CTe2 (P42/mnm) | rev-vdW-DF2 | unit cell volume (6 atoms) 209.9 Å³
Ta2Al3Ti2 (R-3m) | r2SCAN | unit-cell volume (hexagonal axes) 344.6 Å³ | number of atoms in the cell 21 | volume per atom 16.41 Å³
Ca2AgInTe4 (I-42m) | PET-MAD-S 1.6+D3(BJ) (machine-learned potential) | cell volume V (16 atoms) 609.5 Å³ | volume per atom 38.09 Å³
InAlB2P4 (I-42m) | MACE-MPA-0 (machine-learned potential) | unit cell volume 269.0 Å³ | number of formula units Z 2